Calculations on amorphous Ho0.7Si0.3O1.41N0.16 on 4H-SiC with r2SCAN with hybrid band edges (remark: a learned potential made the glass; 4f levels left out) yield a hole barrier height of 1.48 eV.
Calculations on the a-Ti₀.₇B₀.₃O₁.₅₉N₀.₁₈–GaN interface with r2SCAN with hybrid band edges (remark: a learned potential made the glass) yield a hole barrier height of 0.66 eV.
Calculations on tetragonal NbAs(001) on an orthorhombic BaI₂(100) substrate with r2SCAN+rVV10 with HSE06 band edges (remark: this method failed a lab check: a barrier's change between two metals on one substrate) yield a hole barrier height of 2.63 eV.
Calculations on crystalline Nb₃TiC₄ deposited on a-ZrO₂, with 7 interfacial O atoms per nm² with r2SCAN with HSE06 band edges (remark: a learned potential made the glass; doubtful) yield a hole barrier height of 3.816 eV.
Calculations on CaSi deposited on a-ZrO₂ with r2SCAN with HSE06 band edges (remark: a learned potential made the glass; doubtful) yield a hole barrier height of 4.34 eV.